Calculations on Dy3Se2 [R-3m] with r2SCAN+rVV10 yield a bulk modulus of 72 GPa.
Calculations on ZrBaO$_3$ [Imma, no. 74] with r2SCAN meta-GGA yield a bulk modulus of 156 GPa.